Ca2Cu4SnSb3 (P-4m2) / r2SCAN / g(E$_F$) 0.30 per eV per atom
R-3m Bi$_2$Te$_3$(0001) on F-43m GaP(111)B / r2SCAN+rVV10 / work of separation 0.33 J/m² / shortest distance across the interface 2.70 Å
(P$_3$N$_5$H$_5$Cl$_4$)(P$_2$O$_2$NCl$_4$) (No. 2) / r2SCAN+rVV10 shifted to the HSE06 gap / long-wavelength limit of the optical refractive index n$_∞$ 1.68 / clamped-ion dielectric permittivity ε(∞) 2.83 / RI at 589 nm 1.70 / Δn (long-wavelength limit) 0.035 / birefringence at a wavelength of 589 nm 0.037 / Abbe coefficient 49
Zn3Ga2Se6 (R3), -1% uniaxial strain along [0001] / r2SCAN / softest optical mode frequency at q = 0 (negative if unstable) 54.99 cm-1 / ⟨ε$_∞$⟩ 6.470 / direction-averaged n(0) 2.544
μ-Ta$_7$Co$_6$ / r2SCAN / zz component of the Co electric-field-gradient tensor in its principal axis system -1.69 ×10²¹ V/m² / asymmetry parameter η of the Co EFG tensor 0.52 / magnitude of the Co quadrupole coupling constant 17.1 MHz / highest pure quadrupole resonance frequency of cobalt 3.57 MHz
cesium cerium tin sulfide Cs$_3$Ce$_2$SnS$_6$ (No. 12) / r2SCAN+rVV10 / zz component of the Sn electric-field-gradient tensor in its principal axis system -0.63 ×10²¹ V/m² / asymmetry parameter η of the Sn EFG tensor 0.24
TiTaFePt (F-43m) / LDA / magnetization M 0.27 μB per atom
Ni$_7$GeSb$_2$ (No. 139) / r2SCAN / number of electrons in occupied 5s states per Sb atom 1.6 / band center ε_5s − E$_F$ of occupied Sb states -10.49 eV / number of electrons in occupied 5p states per Sb atom 3.6 / band center ε_5p − E$_F$ of occupied Sb states -4.34 eV
BaSr3Sb3 (P213) / r2SCAN+rVV10 / Ba 5d projected DOS at the Fermi level (states/eV per Ba atom) 0.32 / Sr 4d projected DOS at the Fermi level (states/eV per Sr atom) 0.36 / Sb 5s projected DOS at the Fermi level (states/eV per Sb atom) 0.008 / Sb 5p projected DOS at the Fermi level (states/eV per Sb atom) 1.59
Ga$_2$Se$_2$S (No. 109) / SevenNet-0 (machine-learned potential) / E$_f$ -0.60 eV per atom
Tl3HfF7 (R3m) / r2SCAN / number of electrons in occupied 2p states per F atom 5.6 / occupied F 2p band center relative to the valence band maximum -2.75 eV
cesium niobium oxide CsNbO$_3$ (No. 160) / HSE12 (remark: doubtful: the cell is unstable against strain in DFT) / elastic constant C$_{11}$ 138.5 GPa / elastic constant C$_{12}$ 38.59 GPa / elastic constant C$_{13}$ 4.64 GPa / elastic constant C$_{33}$ 147.1 GPa / elastic constant C$_{44}$ 2.60 GPa
titanium tantalum carbide TiTa$_3$C$_4$ (No. 221) / r2SCAN / Fermi-level DOS including spin-orbit effects 0.29 per eV per atom / atomization energy per atom with SOC 8.01 eV per atom
NbSe$_2$Cl$_2$ (No. 2), H$_{\mathrm{i}}$ defect / r2SCAN+rVV10 with HSE06 band edges / no. of unpaired e⁻ (charge +1) 0.00 / no. of unpaired e⁻ (charge 0) 1 / no. of unpaired e⁻ (charge -1) 0.00
tantalum iron arsenide Ta$_6$FeAs$_2$ (No. 189) / r2SCAN (remark: The state that began with all its spins parallel has lost its moments, and lies 0.99 meV per spin above this order in r2SCAN, which is far less than parallel spins do in the model. So its spins don't follow the model, and none of these values can be relied on) / spin-wave bandwidth 104 meV
Ruddlesden-Popper Sr$_2$CoO$_4$, j: 1.05, double counting: following, bands: r2scan, kelvin: 600 / r2SCAN+DMFT at 600 K with J = 1.05 eV / percentage of magnetic-ion-derived states at the poorer edge of the DMFT gap E$_g$, reported as 0 if E$_g$ is zero or set by a wide band 0.00 %
silver aluminum fluoride Ag$_6$AlF$_{12}$ (No. 148) / r2SCAN / elastic tensor component C$_{11}$ 104 GPa / elastic tensor component C$_{12}$ 73.5 GPa / elastic tensor component C$_{13}$ 50.9 GPa / elastic tensor component C$_{33}$ 71.4 GPa / elastic tensor component C$_{44}$ 10.2 GPa / elastic tensor component C$_{14}$ 2.4 GPa
V5Fe (Cmmm) / r2SCAN / absorption cross section per particle volume (C$_{abs}$/V) for a small sphere immersed in water, 400 to 700 nm 11 μm²/μm³ / absorption cross section per particle volume (C$_{abs}$/V) for a small sphere immersed in water, 700 to 1350 nm 3.3 μm²/μm³
defect chalcopyrite CdAl2S4 (I-4) / r2SCAN+rVV10 / mass density 3.13 g/cm^3 / energy above the convex hull of competing phases -29 meV atom⁻¹ / cohesive energy 4.17 eV per atom [measured: density = 3.06 g/cm³ (thiogallate)]
LiGeTe$_2$ (No. 2) / r2SCAN+rVV10 / rigidity modulus 14 GPa / elastic modulus 34 GPa
Pt-Au-Bi compound PtAu$_2$Bi$_4$ (No. 65) / r2SCAN+rVV10 / Bader volume averaged over Pt sites 25.1 Å^3 / Bader volume averaged over Au sites 26.1 Å^3 / Bader volume averaged over Bi sites 27.9 Å^3
calcium manganese nitride Ca$_3$MnN$_3$ (No. 176) / r2SCAN / in-plane (ab) hole effective mass 50 m0 / c-axis hole mass m$_h$,c 1.1 m0
Zn$_2$P$_2$S$_6$ (No. 12), F$_{\mathrm{S}}$ defect, Wyckoff site 8j, x = 0.25, y = 0.33, z = 0.25, optimal growth conditions for forming the defect / r2SCAN+rVV10 with HSE06 band edges / midgap formation energy 0.89 eV
SrCuGe (P63/mmc) / HSE06 (remark: without LO-TO splitting) / highest Γ-point phonon frequency 213 cm-1